First-principles data

CrTiHfN3 (11-20) surface in #156, slab thickness = 6.1 Å by PBEsol+DMFT (remark: not the ground state) -> highest long-lived on-site d-electron moment in the paramagnetic (PM) phase 2.991 μ_B, instantaneous d-shell moment (maximum over sites) 3.338 μ_B
NbMo2Se4Te2 in #187, ε_[11-20] = -0.8%, uniaxial by PBEsol+DMFT -> highest long-lived on-site d-electron moment in the paramagnetic (PM) phase 0.287 μ_B, instantaneous d-shell moment (maximum over sites) 1.766 μ_B, quasiparticle mass enhancement 1/Z 1.123
MnP-type VS, (010) plane strained biaxially by -1.6% by PBEsol+DMFT -> highest long-lived on-site d-electron moment in the paramagnetic (PM) phase 0.438 μ_B, instantaneous d-shell moment (maximum over sites) 1.892 μ_B, quasiparticle mass enhancement 1/Z 1.503
TaPtRhZn in #119 by PBEsol+DMFT -> highest long-lived on-site d-electron moment in the paramagnetic (PM) phase 0.033 μ_B, instantaneous d-shell moment (maximum over sites) 1.190 μ_B, quasiparticle mass enhancement 1/Z 1.027
Ti2NiP (001) surface in #11, slab thickness = 12.9 Å by PBEsol+DMFT -> highest long-lived on-site d-electron moment in the paramagnetic (PM) phase 0.371 μ_B, instantaneous d-shell moment (maximum over sites) 1.677 μ_B, quasiparticle mass enhancement 1/Z 1.270
Co3Ag2Al in #12 by PBEsol+DMFT -> highest long-lived on-site d-electron moment in the paramagnetic (PM) phase 1.082 μ_B, instantaneous d-shell moment (maximum over sites) 1.669 μ_B, quasiparticle mass enhancement 1/Z 2.817
Ta2Mo in I4/mmm, (110) surface, 4.5 Å film by PBEsol+DMFT -> highest long-lived on-site d-electron moment in the paramagnetic (PM) phase 0.084 μ_B, instantaneous d-shell moment (maximum over sites) 1.739 μ_B, quasiparticle mass enhancement 1/Z 1.028
Co6Ga5Al in #65 by PBEsol+DMFT -> highest long-lived on-site d-electron moment in the paramagnetic (PM) phase 0.205 μ_B, instantaneous d-shell moment (maximum over sites) 1.363 μ_B, quasiparticle mass enhancement 1/Z 1.473
BaIrRhP2 in #119 by PBEsol+DMFT -> highest long-lived on-site d-electron moment in the paramagnetic (PM) phase 0.042 μ_B, instantaneous d-shell moment (maximum over sites) 1.185 μ_B, quasiparticle mass enhancement 1/Z 1.018
NiPt3Au4 in #166 by PBEsol+DMFT -> highest long-lived on-site d-electron moment in the paramagnetic (PM) phase 0.617 μ_B, instantaneous d-shell moment (maximum over sites) 1.031 μ_B
Co4Al3Ge in #47, ε_[001] = -3%, uniaxial by PBEsol+DMFT -> highest long-lived on-site d-electron moment in the paramagnetic (PM) phase 0.201 μ_B, instantaneous d-shell moment (maximum over sites) 1.338 μ_B, quasiparticle mass enhancement 1/Z 1.442
MnFeNiGa in #44 by PBEsol+DMFT -> highest long-lived on-site d-electron moment in the paramagnetic (PM) phase 3.149 μ_B, instantaneous d-shell moment (maximum over sites) 3.398 μ_B
pyrochlore Y2V2O7, at 3 GPa by PBEsol+DMFT -> highest long-lived on-site d-electron moment in the paramagnetic (PM) phase 0.983 μ_B, instantaneous d-shell moment (maximum over sites) 1.521 μ_B
Fe8N in #139 by PBEsol+DMFT -> highest long-lived on-site d-electron moment in the paramagnetic (PM) phase 2.314 μ_B, instantaneous d-shell moment (maximum over sites) 2.635 μ_B
Rh3PtCu in #160, at 2.5 GPa by PBEsol+DMFT -> highest long-lived on-site d-electron moment in the paramagnetic (PM) phase 0.173 μ_B, instantaneous d-shell moment (maximum over sites) 1.303 μ_B, quasiparticle mass enhancement 1/Z 1.186
Mg3RhAg2, (101)-oriented slab, thickness t ≈ 9 Å (ordered-cell indices) by PBEsol+DMFT -> highest long-lived on-site d-electron moment in the paramagnetic (PM) phase 0.034 μ_B, instantaneous d-shell moment (maximum over sites) 0.934 μ_B, quasiparticle mass enhancement 1/Z 1.035
VSe in #194, substitutional P on the vanadium site, 1 out of 18 by PBEsol+DMFT (remark: not the ground state) -> highest long-lived on-site d-electron moment in the paramagnetic (PM) phase 2.988 μ_B, instantaneous d-shell moment (maximum over sites) 3.127 μ_B
FePd2Ga in #123 by PBEsol+DMFT -> highest long-lived on-site d-electron moment in the paramagnetic (PM) phase 2.722 μ_B, instantaneous d-shell moment (maximum over sites) 2.843 μ_B
YRhSb in #216 by PBEsol+DMFT -> highest long-lived on-site d-electron moment in the paramagnetic (PM) phase 0.077 μ_B, instantaneous d-shell moment (maximum over sites) 1.145 μ_B, quasiparticle mass enhancement 1/Z 1.064
SmNi2P2 in #69, (001) plane strained biaxially by +3% by PBEsol+DMFT -> highest long-lived on-site d-electron moment in the paramagnetic (PM) phase 0.037 μ_B, instantaneous d-shell moment (maximum over sites) 0.974 μ_B, quasiparticle mass enhancement 1/Z 1.163
V2SiSb3 in P-4m2 by PBEsol+DMFT -> highest long-lived on-site d-electron moment in the paramagnetic (PM) phase 0.484 μ_B, instantaneous d-shell moment (maximum over sites) 1.966 μ_B, quasiparticle mass enhancement 1/Z 1.417
Ru2Al3 in #139 by PBEsol+DMFT -> highest long-lived on-site d-electron moment in the paramagnetic (PM) phase 0.046 μ_B, instantaneous d-shell moment (maximum over sites) 1.365 μ_B
TaRuCoGa in #216 by PBEsol+DMFT -> highest long-lived on-site d-electron moment in the paramagnetic (PM) phase 0.549 μ_B, instantaneous d-shell moment (maximum over sites) 1.483 μ_B, quasiparticle mass enhancement 1/Z 1.722
La2Cu2O5 in Pbam by PBEsol+DMFT -> highest long-lived on-site d-electron moment in the paramagnetic (PM) phase 0.777 μ_B, instantaneous d-shell moment (maximum over sites) 0.920 μ_B
TaMoAsP in #44 by PBEsol+DMFT -> highest long-lived on-site d-electron moment in the paramagnetic (PM) phase 0.091 μ_B, instantaneous d-shell moment (maximum over sites) 1.737 μ_B, quasiparticle mass enhancement 1/Z 1.051
Zr2Mn2GaGeC2 in #187, SL with (m, n) = (1, 1) by PBEsol+DMFT -> highest long-lived on-site d-electron moment in the paramagnetic (PM) phase 0.968 μ_B, instantaneous d-shell moment (maximum over sites) 2.116 μ_B, quasiparticle mass enhancement 1/Z 2.134
NiSnO3 in R-3, -1.5% uniaxial strain along [11-20] by PBEsol+DMFT -> highest long-lived on-site d-electron moment in the paramagnetic (PM) phase 1.889 μ_B, instantaneous d-shell moment (maximum over sites) 1.920 μ_B
Al2Ru in #123 by PBEsol+DMFT -> highest long-lived on-site d-electron moment in the paramagnetic (PM) phase 0.052 μ_B, instantaneous d-shell moment (maximum over sites) 1.366 μ_B, quasiparticle mass enhancement 1/Z 1.076
Rh6CuNiAl4 in #139, (001) plane strained biaxially by +1.2% by PBEsol+DMFT -> highest long-lived on-site d-electron moment in the paramagnetic (PM) phase 0.781 μ_B, instantaneous d-shell moment (maximum over sites) 1.153 μ_B
MoNi7 in #225 by PBEsol+DMFT -> highest long-lived on-site d-electron moment in the paramagnetic (PM) phase 0.422 μ_B, instantaneous d-shell moment (maximum over sites) 1.797 μ_B, quasiparticle mass enhancement 1/Z 1.810
orthorhombic perovskite CaCrO3 (001) surface, slab thickness = 5.2 Å by PBEsol+DMFT (remark: not the ground state) -> highest long-lived on-site d-electron moment in the paramagnetic (PM) phase 1.879 μ_B, instantaneous d-shell moment (maximum over sites) 2.293 μ_B
MgHfRuRh in #216 by PBEsol+DMFT -> highest long-lived on-site d-electron moment in the paramagnetic (PM) phase 0.069 μ_B, instantaneous d-shell moment (maximum over sites) 1.379 μ_B, quasiparticle mass enhancement 1/Z 1.079